Calculated properties

With r2SCAN meta-GGA, we obtain for BaMgGaSn₂ (I4̄m2) a distance to the convex hull of 64 meV atom⁻¹, a cohesive energy E_c of 3.08 eV per atom, an electronic density of states at the Fermi level N(E_F) of 0.50 per eV per atom, a bare linear specific-heat coefficient γ_b of 5.85 mJ/(mol K²), a theoretical density of 5.44 g/cm^3 and a ΔE_f with SOC of -0.460 eV per atom.
In the lab, Ni2TiAl (Fm-3m) shows a Sommerfeld coefficient of 13.368 mJ/(mol K²) (Heusler) and a density of 6.38 g/cm³ (DO3). Calculations on Ni₂TiAl (Fm3̄m) with r2SCAN meta-GGA yield a distance to the convex hull of 0.0 meV atom⁻¹, a cohesive energy E_c of 5.03 eV per atom, an electronic density of states at the Fermi level N(E_F) of 0.83 per eV per atom, a bare linear specific-heat coefficient γ_b of 7.84 mJ/(mol K²) and a theoretical density of 6.39 g/cm^3.
Calculations on Cs2AgPbF6 (Fm-3m) with r2SCAN meta-GGA yield a distance to the convex hull of 6 meV atom⁻¹, a cohesive energy E_c of 3.63 eV per atom, an electronic density of states at the Fermi level N(E_F) of 0.16 per eV per atom, a bare linear specific-heat coefficient γ_b of 3.7 mJ/(mol K²), a theoretical density of 5.90 g/cm^3 and a ΔE_f with SOC of -2.363 eV per atom.
Calculations on Ti₆MnGe₂ (P6̄2m) with r2SCAN meta-GGA yield a distance to the convex hull of 52 meV atom⁻¹, a cohesive energy E_c of 4.77 eV per atom, an electronic density of states at the Fermi level N(E_F) of 0.77 per eV per atom, a bare linear specific-heat coefficient γ_b of 16.38 mJ/(mol K²) and a theoretical density of 5.64 g/cm^3.
With r2SCAN meta-GGA, we obtain for V₂Zn (P2₁/m) a distance to the convex hull of 21 meV atom⁻¹, a cohesive energy E_c of 3.65 eV per atom, an electronic density of states at the Fermi level N(E_F) of 0.73 per eV per atom, a bare linear specific-heat coefficient γ_b of 5.16 mJ/(mol K²) and a theoretical density of 6.68 g/cm^3.
Calculations on SrMgSi2 (Pnma) with r2SCAN meta-GGA yield a distance to the convex hull of 0.0 meV atom⁻¹, a cohesive energy E_c of 3.62 eV per atom, an electronic density of states at the Fermi level N(E_F) of 0.13 per eV per atom, a bare linear specific-heat coefficient γ_b of 1.20 mJ/(mol K²) and a theoretical density of 3.07 g/cm^3.
Calculations on La₃AuGe₂ (Pnma) with r2SCAN meta-GGA yield a distance to the convex hull of 63 meV atom⁻¹, a cohesive energy E_c of 4.73 eV per atom, an electronic density of states at the Fermi level N(E_F) of 0.48 per eV per atom, a bare linear specific-heat coefficient γ_b of 6.78 mJ/(mol K²), a theoretical density of 7.50 g/cm^3 and a ΔE_f with SOC of -0.911 eV per atom.
Calculations on Y₂CoIr₃ (R3̄m) with r2SCAN meta-GGA yield a distance to the convex hull of 0.0 meV atom⁻¹, a cohesive energy E_c of 6.46 eV per atom, an electronic density of states at the Fermi level N(E_F) of 0.53 per eV per atom, a bare linear specific-heat coefficient γ_b of 7.56 mJ/(mol K²), a theoretical density of 13.04 g/cm^3 and a ΔE_f with SOC of -0.741 eV per atom.
With r2SCAN meta-GGA, we obtain for Sc₆MoBi₂ (P6̄2m) a distance to the convex hull of 0.0 meV atom⁻¹, a cohesive energy E_c of 4.28 eV per atom, an electronic density of states at the Fermi level N(E_F) of 0.37 per eV per atom, a bare linear specific-heat coefficient γ_b of 7.92 mJ/(mol K²), a theoretical density of 6.10 g/cm^3 and a ΔE_f with SOC of -0.441 eV per atom.
Experiment gives BaAg (Pnma) a density of 5.68 g/cm³ (FeB type, X-ray diffraction). Calculations on BaAg (Pnma) with r2SCAN meta-GGA yield a distance to the convex hull of 0.0 meV atom⁻¹, a cohesive energy E_c of 2.72 eV per atom, an electronic density of states at the Fermi level N(E_F) of 0.66 per eV per atom, a bare linear specific-heat coefficient γ_b of 3.14 mJ/(mol K²) and a theoretical density of 5.63 g/cm^3.
Calculations on Hf₃PN (Cmcm) with r2SCAN meta-GGA yield a distance to the convex hull of 0.0 meV atom⁻¹, a cohesive energy E_c of 6.92 eV per atom, an electronic density of states at the Fermi level N(E_F) of 0.26 per eV per atom, a bare linear specific-heat coefficient γ_b of 3.05 mJ/(mol K²), a theoretical density of 12.56 g/cm^3 and a ΔE_f with SOC of -1.470 eV per atom.
Calculations on V₁₃Ga₃ (Amm2) with r2SCAN meta-GGA yield a distance to the convex hull of 16 meV atom⁻¹, a cohesive energy E_c of 4.52 eV per atom, an electronic density of states at the Fermi level N(E_F) of 0.77 per eV per atom, a bare linear specific-heat coefficient γ_b of 29.0 mJ/(mol K²) and a theoretical density of 6.57 g/cm^3.
Calculations on Mn₁₂Zn₄CN₃ (P4/mmm) with r2SCAN meta-GGA yield a distance to the convex hull of 0.0 meV atom⁻¹, a cohesive energy E_c of 3.64 eV per atom, an electronic density of states at the Fermi level N(E_F) of 0.41 per eV per atom, a bare linear specific-heat coefficient γ_b of 19.4 mJ/(mol K²) and a theoretical density of 6.53 g/cm^3.
Calculations on HfRh₂Cu (P4/mmm) with r2SCAN meta-GGA yield a distance to the convex hull of 0.0 meV atom⁻¹, a cohesive energy E_c of 5.98 eV per atom, an electronic density of states at the Fermi level N(E_F) of 0.79 per eV per atom, a bare linear specific-heat coefficient γ_b of 7.48 mJ/(mol K²), a theoretical density of 12.75 g/cm^3 and a ΔE_f with SOC of -0.693 eV per atom.
With r2SCAN meta-GGA, we obtain for Ba₂Mg (Pnma) a distance to the convex hull of 16 meV atom⁻¹, a cohesive energy E_c of 1.96 eV per atom, an electronic density of states at the Fermi level N(E_F) of 0.43 per eV per atom, a bare linear specific-heat coefficient γ_b of 3.03 mJ/(mol K²) and a theoretical density of 3.37 g/cm^3.
With r2SCAN meta-GGA, we obtain for Y₇Hf (Fm3̄m) a distance to the convex hull of 154 meV atom⁻¹, a cohesive energy E_c of 4.25 eV per atom, an electronic density of states at the Fermi level N(E_F) of 1.22 per eV per atom, a bare linear specific-heat coefficient γ_b of 23.12 mJ/(mol K²), a theoretical density of 5.22 g/cm^3 and a ΔE_f with SOC of 0.154 eV per atom.
With r2SCAN meta-GGA, we obtain for RhIrSe₆ (P1̄) a distance to the convex hull of 67 meV atom⁻¹, a cohesive energy E_c of 3.77 eV per atom, an electronic density of states at the Fermi level N(E_F) of 0.015 per eV per atom, a bare linear specific-heat coefficient γ_b of 0.24 mJ/(mol K²), a theoretical density of 7.73 g/cm^3 and a ΔE_f with SOC of -0.302 eV per atom.
Calculations on CrCo5Al6 (Cmmm) with r2SCAN meta-GGA yield a distance to the convex hull of 34 meV atom⁻¹, a cohesive energy E_c of 4.51 eV per atom, an electronic density of states at the Fermi level N(E_F) of 0.22 per eV per atom, a bare linear specific-heat coefficient γ_b of 6.2 mJ/(mol K²) and a theoretical density of 5.94 g/cm^3.
With r2SCAN meta-GGA, we obtain for Ac₄AuO₇ (C2/m) a distance to the convex hull of 36 meV atom⁻¹, a cohesive energy E_c of 6.18 eV per atom, an electronic density of states at the Fermi level N(E_F) of 0.04 per eV per atom, a bare linear specific-heat coefficient γ_b of 1.0 mJ/(mol K²), a theoretical density of 9.67 g/cm^3 and a ΔE_f with SOC of -3.059 eV per atom.
Calculations on PuCm6O12 (R-3) with r2SCAN+U yield a distance to the convex hull of 0.0 meV atom⁻¹, an electronic density of states at the Fermi level N(E_F) of 0.39 per eV per atom, a bare linear specific-heat coefficient γ_b of 1.11 ×10⁻⁴ k_B/K per atom, a theoretical density of 11.05 g/cm^3 and a total magnetic moment of 44 μB per formula unit.
With r2SCAN meta-GGA, we obtain for ScHf2Zr8 (P-1) a distance to the convex hull of 117 meV atom⁻¹, a cohesive energy E_c of 5.57 eV per atom, an electronic density of states at the Fermi level N(E_F) of 1.11 per eV per atom, a bare linear specific-heat coefficient γ_b of 28.8 mJ/(mol K²), a theoretical density of 7.31 g/cm^3 and a ΔE_f with SOC of 0.091 eV per atom.
With r2SCAN meta-GGA, we obtain for Zr₈Pt₃Ag (P4/mmm) a distance to the convex hull of 38 meV atom⁻¹, a cohesive energy E_c of 6.06 eV per atom, an electronic density of states at the Fermi level N(E_F) of 0.48 per eV per atom, a bare linear specific-heat coefficient γ_b of 13.4 mJ/(mol K²), a theoretical density of 9.69 g/cm^3 and a ΔE_f with SOC of -0.595 eV per atom.
With r2SCAN meta-GGA, we obtain for ZrIr (Cmcm) a distance to the convex hull of 32 meV atom⁻¹, a cohesive energy E_c of 7.35 eV per atom, an electronic density of states at the Fermi level N(E_F) of 0.64 per eV per atom, a bare linear specific-heat coefficient γ_b of 3.02 mJ/(mol K²), a theoretical density of 12.93 g/cm^3 and a ΔE_f with SOC of -0.932 eV per atom.
Calculations on Ca2Ir3AuGa4 (P-4m2) with r2SCAN meta-GGA yield a distance to the convex hull of 29 meV atom⁻¹, a cohesive energy E_c of 4.67 eV per atom, an electronic density of states at the Fermi level N(E_F) of 0.37 per eV per atom, a bare linear specific-heat coefficient γ_b of 8.8 mJ/(mol K²), a theoretical density of 10.21 g/cm^3 and a ΔE_f with SOC of -0.625 eV per atom.